DFT results

* NpBiNa$_2$Se$_4$ (P2/m, monoclinic): HSE06 theoretical direct band gap 1.60 eV
* Tutton's salt Rb$_2$Fe(SO$_4$)$_2$·6H$_2$O: r2SCAN+U depth of the opposite-spin VBM below the overall VBM 1.41 eV, CBM offset between the two spin channels 0.02 eV
* Ca3(BH4)3(BO3) (Cmc21): r2SCAN (remark: signs depend on the cell's orientation) piezoelectric constant e$_{15}$ -0.14 C/m2, piezoelectric constant e$_{24}$ 0.15 C/m2, piezoelectric constant e$_{31}$ 0.07 C/m2, piezoelectric constant e$_{32}$ 0.14 C/m2, piezoelectric constant e$_{33}$ -0.06 C/m2
* BaLiSF (P4/nmm, tetragonal): r2SCAN low-frequency dielectric constant 11
* AgCuIn2Te4 (I-4): r2SCAN+rVV10 formation energy from the elements -0.3 eV per atom
* Li2FeIn(P2O7)2 (P1): r2SCAN+U electric field gradient (EFG) V$_{zz}$ at iron nuclei 1.47 ×10²¹ V/m², EFG asymmetry parameter η at the Fe site 0.59, electric field gradient (EFG) V$_{zz}$ at indium nuclei 3.26 ×10²¹ V/m², EFG asymmetry parameter η at the In site 0.90, magnitude of the In quadrupole coupling constant 60.9 MHz, highest NQR transition frequency for In 9.45 MHz
* Zr$_5$Te$_6$(11-20)/Ca$_3$BiN(110): r2SCAN+rVV10 (remark: this method failed a lab check: work of separation) work of separation per unit area 1.16 J/m²
* CoMnVSi(110) surface (F-43m, cubic), 4.0 Å thin film: PBEsol (remark: doubtful) net magnetic moment μ 0.2 μB per atom
* Be3TeSe2 (Cc), (101) surface: r2SCAN+rVV10 surface energy σ 0.6 J/m²
* GaAl$_3$Ge$_4$Se$_4$ (R-3m, rhombohedral): rVV10 (remark: doubtful: the gap is so narrow that the bands may be inverted) electron effective mass m* 0.05 m_0
* amorphous HfAl2O5, Ru on Al's site, mean over sites, Fermi level at the valence band's top, against hcp Ru and fcc Al: r2SCAN (remark: the same calculation in HSE06 failed its lab check; a learned potential made the glass) defect formation energy E$_f$ in the +3 charge state 4.58 eV, defect formation energy E$_f$ in the +2 charge state 4.33 eV, defect formation energy E$_f$ in the +1 charge state 5.14 eV, defect formation energy E$_f$ in the 0 charge state 6.96 eV, defect formation energy E$_f$ in the -1 charge state 9.72 eV
* Cd$_2$Cu$_2$O$_5$ (Pna2$_1$, orthorhombic): r2SCAN formation energy from the elements -1.0 eV per atom